## UAmO$_4$ [R$\bar{3}$m, rhombohedral]
r2SCAN+U results
local magnetic moment on U: 0.99 Bohr magnetons
local magnetic moment on Am: 5.43 Bohr magnetons

## ZnPt$_2$O$_6$ [P$\bar{3}$1m, trigonal]
r2SCAN results
modulus of rigidity: 53.8 GPa
E-modulus: 145 GPa
Poisson's ratio ν: 0.35
crystallographic density D$_x$: 9.29 g cm⁻³
bulk modulus: 144 GPa
universal anisotropy factor A$_U$: 1.7

## La$_5$B$_2$N$_6$ [C2/m, monoclinic]
r2SCAN results
T$_{vis}$ of a 10 nm film: 67 %
width of the hyperbolic region: 0.44 eV
average interband dielectric loss factor ε″ over the 800–2500 nm band: 3.3

## Zr6AlSn [P-6m2]
r2SCAN results
ħω_p (intraband, unscreened): 2.72 eV
smallest principal value of unscreened ħω_p: 2.16 eV
lowest plasmon energy: 16.33 eV
solar-weighted absorptance of an optically thick sample: 40 %
T$_{vis}$ of a 10 nm film: 20 %
width of the hyperbolic region: 0.00 eV

## MgSc$_5$Ir$_4$ [P4/mmm, tetragonal], (110)-oriented surface, 6.6 Å slab
TM results
work function φ: 3.95 eV

## C10H18N2O3 [P21]
r2SCAN+rVV10 results
volume: 8.1 Å3/atom

## MnVRh$_2$ [P4/mmm, tetragonal]
PBEsol results
remark: not the ground state
net magnetic moment μ: 0.77 μB/atom

## Ba2Mg2Sb2O [P63/mmc]
r2SCAN+rVV10 and r2SCAN results
frequency ω of the strongest infrared-active mode: 269 1/cm
band strength A of the most intense IR absorption: 1783 km/mol
total intensity of the IR-active modes: 3368 km/mol
highest infrared-active longitudinal optical mode frequency: 638 1/cm

## CuIn2S4 [Imma]
r2SCAN shifted to the HSE06 gap results
zero-frequency electronic refractive index: 2.97
clamped-ion dielectric permittivity ε(∞): 8.80
index of refraction at 589 nm: 2.73
long-wavelength birefringence: 0.482
Δn(589 nm): 1.258
direct absorption onset at α = 1 μm⁻¹: 1.54 eV

## TaCo$_4$Ga$_3$ [I4/mmm, tetragonal]
r2SCAN, from the optical spectrum results
free-carrier plasma frequency ω$_p$: 3.59 eV

## a-Nb$_2$O$_5$, F$_\text{O}$ center, site average
HSE06 results
remark: this method failed its lab check; a learned potential made the glass; only 2 of 6 sites gave a value
effective correlation energy U_eff at q = 0: 0.12 eV

## Rh$_3$Ir [Pm$\bar{3}$m, cubic]
HISS results
frequency of the lowest Γ-point optical mode (negative values denote imaginary frequencies): 169.9 1/cm

## MgAg$_2$SnTe$_4$ [I$\bar{4}$2m, tetragonal]
HSE06 results
calculated E$_g$ (direct): 0.813 eV

## Ba2Pd6Sb [C2/m]
r2SCAN results
D(E$_F$): 0.60 per eV per atom

## C15 YCo$_2$
r2SCAN with spin–orbit coupling results
Y orbital moment for magnetization along the a axis: -0.009 Bohr magnetons
Co orbital moment for magnetization along the a axis: 0.080 Bohr magnetons

## K$_4$Sb$_3$ [Cmcm, orthorhombic]
r2SCAN+rVV10 results
N_5s(E$_F$) of Sb in states/(eV·Sb atom): 0.003
N_5p(E$_F$) of Sb in states/(eV·Sb atom): 0.51

## TaRh$_2$ [Cmmm, orthorhombic], (001) plane strained biaxially by +1.6%, remaining dimensions unchanged
r2SCAN results
density of states within about 0.2 eV of the Fermi energy: 0.444 states/eV per atom
strain energy: 13.48 meV/atom
average in-plane normal stress (+ tensile, − compressive): 8.778 GPa

## Hf$_3$TiRu$_4$ [Pmmm, orthorhombic]
r2SCAN results
ε$_2$ at 0.5 eV excluding the intraband (Drude) term: 19
ε$_2$ at 0.75 eV excluding the intraband (Drude) term: 28
ε$_2$ at 1 eV excluding the intraband (Drude) term: 23
ε$_2$ at 1.25 eV excluding the intraband (Drude) term: 21
ε$_2$ at 1.5 eV excluding the intraband (Drude) term: 21
ε$_2$ at 2 eV excluding the intraband (Drude) term: 27

## Ag2TeSe2S [Cc]
r2SCAN and r2SCAN+rVV10 results
static dielectric constant ε$_0$: 21.1

## KHCl$_2$ [R$\bar{3}$m, rhombohedral], at the lattice parameters of KHBr$_2$
BEEF-vdW results
elastic stiffness constant C$_{33}$: 17.50 GPa
elastic stiffness constant C$_{44}$: 2.52 GPa
VRH Poisson's ratio: 0.207
longitudinal wave speed c$_L$ in a polycrystal: 2.615 km/s
aggregate shear-wave velocity V$_S$: 1.590 km/s
elastic-constant Debye temperature T$_D$: 155.4 K

## Mg$_2$Mn$_3$O$_7$ [P$\bar{1}$, triclinic]
HSE06 results
calculated VBM–CBM gap: 2.19 eV

## BaGe(BO$_3$)$_2$ [R$\bar{3}$, rhombohedral]
HSE06 results
calculated minimum direct band gap: 6.39 eV
calculated band gap with SOC: 6.14 eV

## Y$_2$Sc$_3$Ge$_4$ [Pnma, orthorhombic]
r2SCAN results
⟨V$_{Bader}$⟩(Y): 16.6 Å3
⟨V$_{Bader}$⟩(Sc): 11.9 Å3
⟨V$_{Bader}$⟩(Ge): 30.4 Å3

## Mg$_2$Ni$_9$O$_{13}$ [C2/m, monoclinic]
r2SCAN+U results
bulk modulus: 185 GPa

## Ti2I5Br [Amm2], +3% biaxial strain in the (001) plane
HSE06+D3 results
longest Br bond length in the first coordination shell: 2.518 Å
strain perpendicular to the (001) plane: -1.224 %

## La$_2$CoGaO$_6$ [R$\bar{3}$, rhombohedral]
r2SCAN+U results
5d-projected electron count per La site in the occupied bands: 1.1
occupied La 5d band center relative to the valence band maximum: -2.62 eV
4f-projected electron count per La site in the occupied bands: 0.2
occupied La 4f band center relative to the valence band maximum: -1.77 eV
3d-projected electron count per Co site in the occupied bands: 7.1
occupied Co 3d band center relative to the valence band maximum: -2.00 eV

## nickel germanide (NiGe) [Pmmn, orthorhombic], at the lattice parameters of NiSi
HSE06 results
calculated VBM–CBM gap: 0.00 eV

## Nb$_2$V$_3$B$_6$ [Cmmm, orthorhombic]
r2SCAN results
average interband dielectric loss factor ε″ over the 800–2500 nm band: 37

## EuMg3Ge3 [Cmcm]
r2SCAN results
crystallographic density D$_x$: 4.70 g cm⁻³

## MnNiSn [P6$_3$/mmc, hexagonal], at the lattice parameters of MnNiGe
HSE06 results
density of states within about 0.2 eV of the Fermi energy: 0.353 states/eV per atom
DOS spin polarization near E$_F$: -47.50 %
largest local spin magnetic moment μ$_{spin}$: 3.638 Bohr magnetons

## ZrTi$_7$S$_8$ [P$\bar{6}$m2, hexagonal]
PBEsol results
remark: doubtful: the average over energy may be far from the value at the Fermi level itself, and can even change the other way
density of states within about 0.4 eV of the Fermi energy: 0.314 states/eV per atom

## C3H5AuClN [P21/m]
HSE06+BSE results
E$_b$ (lowest direct exciton): 1.756 eV
first bright exciton energy E$_X$: 3.268 eV
589 nm refractive index with excitonic contributions included: 1.886